Calculated properties

crystal  symmetry  system  functional  remark  result
low quartz (SiO₂)  -  complex formed by a magnesium-on-silicon substitution and a fluorine interstitial defect  PBE0  Mg_Si–F_i(0) can rearrange into a lower defect; Mg_Si–F_i(-1) can rearrange into a lower defect; Mg_Si–F_i can rearrange into a lower defect  transition level above valence band (0/-1) 2.32 eV
Ga₂S₃  #44  chromium-on-gallium substitution  r2SCAN with HSE06 band edges  -  transition level above valence band (+1/0) 0.34 eV; transition level below conduction band (+1/0) 2.25 eV; transition level above valence band (0/-1) 1.36 eV; transition level below conduction band (0/-1) 1.22 eV; transition level above valence band (-1/-2) 2.52 eV; transition level below conduction band (-1/-2) 0.06 eV
Li₇NbO₆  #146  chlorine-on-oxygen substitution, on the 9b lattice site at 0.05, 0.35, 0.93  r2SCAN with HSE06 band edges  further charges may be stable; The perfect crystal gains by a distortion that a defect or a carrier set off in another calculation, so it is probably unstable at 0 K, and these numbers are for the undistorted form  transition level above valence band (+1/0) 4.38 eV
ordered Hf₀.₅Zr₀.₅O₂  #7  complex formed by an aluminum-on-hafnium substitution and a magnesium-on-hafnium substitution, chemically ordered alloy  r2SCAN meta-GGA  the host may rearrange around Al_Hf–Mg_Hf(-1)  transition level above valence band (-1/-3) 0.94 eV